Calculated properties

crystal & space group & case & method & remark & result \\
\hline
Y2(CO3)3 & I2_13, #199 & native O interstitial (O_{i}) & r²SCAN with HSE06 band edges & - & number of unpaired electrons (q = +2) 0.00; number of unpaired electrons (q = +1) 1; number of unpaired electrons (q = 0) 0.00; number of unpaired electrons (q = -2) 0.00 \\
Ca3Pd2Ag7 & R-3m & - & DFT (r2SCAN) & - & L* 80; a* 8; color parameter b* 7; chroma in the CIE L*a*b* colour space 11 \\
rhombohedral LaAlO3 & R-3c & F on O's site next to Si on Al's site & PBE0 & - & pair binding energy (energy released on pairing) for F_{O}^{•} + Si_{Al}^{•} ⇌ (F_{O}–Si_{Al})^{••} -0.25 eV \\
Hf2Co3Ir & R-3m & - & DFT (r2SCAN) & - & L* 81; a* 0.00; color parameter b* 1; chroma in the CIE L*a*b* colour space 1 \\
FeNi2InN & P4/mmm & - & hybrid DFT (HSE06) & - & theoretical band gap Eg 0.00 eV \\
FeAsSe & P2_1/c, #14 & - & r²SCAN with spin–orbit coupling & The undoped crystal's own electrons and holes change the coefficient by 10 μV/K or more up to 10¹⁹ per cm³ at 600 K and up to 10²⁰ at 900 K, and the second set's often at heavier doping and lower temperature too. Those values, of which some even have their sign reversed, hang on the gap, and on giving electrons and holes the same relaxation time. r2SCAN usually makes a gap too narrow & undoped conductivity σ divided by scattering time τ at 300 K 6.5e-05 ×10¹⁸ per Ω m s; undoped conductivity σ divided by scattering time τ at 600 K 0.043 ×10¹⁸ per Ω m s; undoped conductivity σ divided by scattering time τ at 900 K 0.48 ×10¹⁸ per Ω m s \\
Hf3Zr2SSe9 & Cm & sheet, 1 layer & HSE06+D3 & - & energy of cleavage 0.24 J m-2 \\
amorphous In67Zn18Sn15 oxide & - & - & r²SCAN+rVV10 & a learned potential made the glass & density 6.656 g/cm3; tensile modulus 106.077 GPa; average coordination number of the cations 5.397; average bond length 2.120 Å; energy of formation ΔEf -1.744 eV/atom \\
Pd(NO3)2 & P21/c & (100) surface, ending in half a plane of O over O, from the bulk band edges & r²SCAN+rVV10 & - & VBM depth below vacuum 7.26 eV \\
SrCa2NP & P4/mmm, #123 & - & hybrid DFT (HSE06) & - & theoretical band gap Eg 1.16 eV \\
Mg2RhIrO8 & Cmmm, #65 & - & hybrid DFT (HSE06) & - & theoretical smallest direct band-gap energy Eg,dir 0.71 eV \\
CaMg4SnBi2 & Amm2 & - & perturbation theory (r²SCAN) & - & electronic contribution to the dielectric constant as entered in AMSET 12.8 \\